Calculated properties

Task: estimate the r2SCAN+rVV10 result for Cr1 S4 Sb1 (space group C2/m) (at 300 K).
Answer: median MFP of heat-carrying phonons 98 nm, κ-weighted median phonon speed 3.3 km/s and median lifetime of heat-carrying phonons 22 ps

Task: estimate the r2SCAN result for La2 O5 Zn2 (space group Pnma).
Answer: computed smallest direct band-gap energy Eg,dir 2.27 eV

Q: What does r2SCAN+rVV10 give for amorphous Ti67Si21Hf12 oxide (remark: a learned potential made the glass)?
A: The specific heat capacity in the harmonic approximation at 500 K is 0.702 J/(g K) and the specific heat capacity in the harmonic approximation at 600 K is 0.733 J/(g K).

Task: estimate the r2SCAN result for Sc5CoPt4 (space group P4/mmm).
Answer: ρλ product along the least favorable axis 46.4 ×10⁻¹⁶ Ω m²

Q: What does r2SCAN give for B4 Th1 V1 (space group Cmmm)?
A: The unscreened plasma frequency is 1.11 eV, the RMS Fermi velocity is 2.46 ×10⁵ m/s, the ρ0 × λ is 107 ×10⁻¹⁶ Ω m², the minimum plasma frequency is 0.94 eV, the largest intraband plasma frequency is 1.39 eV and the ρ0λ along the best axis is 73.5 ×10⁻¹⁶ Ω m².

Task: estimate the r2SCAN+rVV10 result for S2 V1 (space group Fmm2).
Answer: E above hull 18 meV per atom, E_coh 4.74 eV/atom and theoretical density 3.56 g/cc

Task: estimate the r2SCAN+U result for Cl5 Rb2 U1 (space group Pnma).
Answer: centroid of the occupied Cl 3p PDOS (E_VBM = 0) -3.89 eV

Task: estimate the r2SCAN+SOC result for Ni2 Si2 Zr1 (space group I4/mmm) (+1.2% biaxial strain in the (001) plane).
Answer: density of states N(E) averaged over approximately EF ± 0.2 eV 0.519 states/eV per atom, elastic strain energy 3.116 meV per atom and mean in-plane stress σ∥ (positive = tensile) 2.856 GPa

Task: estimate the r2SCAN result for DyMoB4 (space group Pbam).
Answer: average Dy vibrational frequency ωav 141 cm⁻¹, average Mo vibrational frequency ωav 250 cm⁻¹ and average B vibrational frequency ωav 609 cm⁻¹

Q: What does r2SCAN give for Ba3 Ca1 O6 Sr2 (space group C2/m)?
A: The F_vib(50 K) is 36 meV per atom, the F_vib(100 K) is 33 meV per atom, the F_vib(200 K) is 16 meV per atom, the F_vib(298 K) is -12 meV per atom, the F_vib(600 K) is -137 meV per atom and the F_vib(1000 K) is -363 meV per atom.

Task: estimate the r2SCAN+rVV10 result for SnGe2Se3 (space group P21/m).
Answer: ΔHf -0.3 eV/atom

Q: What does r2SCAN give for Ca4RhIn (space group P21/m) (no spin)?
A: The theoretical density is 3.56 g/cc, the E_coh is 3.05 eV/atom and the DOS(EF) is 0.584 per eV per atom.

Q: What does r2SCAN give for Cu1 Ir1 La2 (space group Amm2)?
A: The ΔHf is -0.5 eV/atom.

Q: What does HSE06 + spin-orbit coupling give for the junction between Cd0.625Zn0.375Se and MgSe on InP(001)?
A: The conduction band offset Ec(second layer) − Ec(first layer) is 1.04 eV, the valence band offset Ev(first layer) − Ev(second layer) is 0.863 eV, the computed Eg(first layer) is 1.62 eV and the computed Eg(second layer) is 3.52 eV.

Task: estimate the r2SCAN+U result for BiFe2OsO8 (space group Cmmm).
Answer: average Bi Bader charge 2.42 e, average Fe Bader charge 1.95 e, average Os Bader charge 2.49 e and average O Bader charge -1.10 e

Task: estimate the r2SCAN result for In4 O9 Sc2 (space group P-3c1).
Answer: donor level depth EC − ED (hydrogenic model) 27.1 meV, effective Bohr radius of a hydrogenic donor 18.7 Å and static dielectric constant for point-charge screening 14.1

Task: estimate the r2SCAN result for Mg4Ga3 (space group P63/m).
Answer: partial DOS of Ga 4s states at EF per eV and Ga atom 0.13 and partial DOS of Ga 4p states at EF per eV and Ga atom 0.43

Q: What does optB88-vdW give for Al1 In2 La1 (space group P4/mmm)?
A: The average volume per atom is 26 Å^3/atom.

Task: estimate the r2SCAN+rVV10 result for Ni1 P1 S3 (space group C2/m) (at 300 K).
Answer: ω at 50% κph accumulation (100 nm grains) 74 cm⁻¹ and ω at 90% κph accumulation (100 nm grains) 140 cm⁻¹

Q: What does r2SCAN+rVV10 give for Pmn21 Cu2HgSiSe4(010) on P63/mmc BaAgP(0001)?
A: The W_sep is 0.68 J m⁻², the shortest interatomic distance across the interface is 3.12 Å and the interface dipole (ID) is 3.14 eV.

Task: estimate the vdW-DF2 result for Ca1 Fe1 Ir1 P2 (space group I-4m2) (remark: doubtful: it relaxed to a cell whose proportions differ from the given one's by over 8%).
Answer: density of states N(E) averaged over approximately EF ± 0.2 eV 0.451 states/eV per atom

Task: estimate the r2SCAN+rVV10 with HSE06 band edges result for a cubic GaN(110)/MgWO4(010) junction.
Answer: valence band offset Ev(film) − Ev(substrate) 1.90 eV and conduction band offset Ec(film) − Ec(substrate) 0.09 eV

Q: What does PBEsol give for a neutral Pd antisite on the Cu site (5-fold site) in Cu3 Ge4 La2 Pd1 (space group P-4m2) (30-atom cell, from the pure elements)?
A: The E_f is -0.8 eV.

Q: What does r2SCAN give for Lu5Rh3 (space group P63/mcm)?
A: The electron occupation of the 5d subshell per lutetium atom is 2.0, the mean energy of the filled lutetium 5d states measured from the Fermi level is -2.41 eV, the electron occupation of the 4f subshell per lutetium atom is 14, the mean energy of the filled lutetium 4f states measured from the Fermi level is -4.96 eV, the electron occupation of the 4d subshell per rhodium atom is 8.4 and the mean energy of the filled rhodium 4d states measured from the Fermi level is -2.69 eV.